Calculations on Pd₅SbSe₂ (I4/mmm) with r2SCAN+rVV10 yield a permittivity at 633 nm (ε1) of 2.3 and a permittivity at 633 nm (ε2) of 26.

With DFT (r2SCAN), we obtain for ScHf2Ru3 (P-3m1) a permittivity at 633 nm (ε1) of 3.2 and a permittivity at 633 nm (ε2) of 21.

With DFT (r2SCAN), we obtain for Sc₂PTe (R3m) a permittivity at 633 nm (ε1) of 7.8 and a permittivity at 633 nm (ε2) of 11.

Calculations on WRu4Al3 (I4/mmm) with DFT (r2SCAN) yield a permittivity at 633 nm (ε1) of 19 and a permittivity at 633 nm (ε2) of 22.

With DFT (r2SCAN), we obtain for Sc₄Rh₂PdCu (R-3m) a permittivity at 633 nm (ε1) of -3.9 and a permittivity at 633 nm (ε2) of 10.

With DFT (r2SCAN), we obtain for NbNi₈RhAl₂ (P4/mmm) a permittivity at 633 nm (ε1) of -9.1 and a permittivity at 633 nm (ε2) of 34.

Calculations on Sc₂Ni₂Rh₄B (I4/mmm) with DFT (r2SCAN) yield a permittivity at 633 nm (ε1) of 5.6 and a permittivity at 633 nm (ε2) of 27.

With DFT (r2SCAN), we obtain for Mn₂NbGa (Fm-3m) a permittivity at 633 nm (ε1) of -0.87 and a permittivity at 633 nm (ε2) of 21.

Calculations on Ti₂CrSi₂ (P4/mbm) with DFT (r2SCAN) yield a permittivity at 633 nm (ε1) of 8.2 and a permittivity at 633 nm (ε2) of 24.

With DFT (r2SCAN), we obtain for Ta₄Nb₃Sn (P4/mmm) a permittivity at 633 nm (ε1) of -3.7 and a permittivity at 633 nm (ε2) of 24.

With DFT (r2SCAN), we obtain for Mg4RhAu3 (P4/mmm) a permittivity at 633 nm (ε1) of -20 and a permittivity at 633 nm (ε2) of 13.

Calculations on Pr3NiGa10 (Pmmm) with DFT (r2SCAN) yield a permittivity at 633 nm (ε1) of 4.2 and a permittivity at 633 nm (ε2) of 28.

With DFT (r2SCAN), we obtain for BaSrAgGe₃ (Fmmm) a permittivity at 633 nm (ε1) of 8.9 and a permittivity at 633 nm (ε2) of 19.

With DFT (r2SCAN), we obtain for RhPtZn (Pm) a permittivity at 633 nm (ε1) of -14 and a permittivity at 633 nm (ε2) of 20.

With DFT (r2SCAN), we obtain for Ca₂Pt₆AlB (R-3m) a permittivity at 633 nm (ε1) of 1.2 and a permittivity at 633 nm (ε2) of 19.

With DFT (r2SCAN), we obtain for Mg₂Ag₅Au₅ (C2/m) a permittivity at 633 nm (ε1) of -16 and a permittivity at 633 nm (ε2) of 4.9.

Calculations on LuGe₂ (Cmcm) with DFT (r2SCAN) yield a permittivity at 633 nm (ε1) of -6.2 and a permittivity at 633 nm (ε2) of 15.

Calculations on SrGeN (P4/nmm) with DFT (r2SCAN) yield a permittivity at 633 nm (ε1) of 0.29 and a permittivity at 633 nm (ε2) of 1.7.

With DFT (r2SCAN), we obtain for Mg₂Ag₉In (P4/mmm) a permittivity at 633 nm (ε1) of -15 and a permittivity at 633 nm (ε2) of 3.9.

Calculations on MgZrNiIr (F-43m) with DFT (r2SCAN) yield a permittivity at 633 nm (ε1) of 1.3 and a permittivity at 633 nm (ε2) of 9.7.

With DFT (r2SCAN), we obtain for Hf₂TaZn₆ (P6/mmm) a permittivity at 633 nm (ε1) of 2.0 and a permittivity at 633 nm (ε2) of 18.

With DFT (r2SCAN), we obtain for PdAg₂ (I4/mmm) a permittivity at 633 nm (ε1) of -6.6 and a permittivity at 633 nm (ε2) of 14.

Calculations on TiMoP (P-62m) with DFT (r2SCAN) yield a permittivity at 633 nm (ε1) of 17 and a permittivity at 633 nm (ε2) of 40.

Calculations on Ca₂Mg₃Ga₄ (Cmce) with DFT (r2SCAN) yield a permittivity at 633 nm (ε1) of -13 and a permittivity at 633 nm (ε2) of 23.